Simulation summary

formula & space group & theory & third-law entropy at 298.15 K [J/(mol K)] \\
\hline
B$_{4}$P$_{2}$AsSb & P$\bar{4}$m2 & r2SCAN meta-GGA & 110.08 \\